Computed values

[revPBE] hexagonal Sc₅Pb₃ (space group P6₃/mcm, #193): magnetic moment = 0.00 μB per formula unit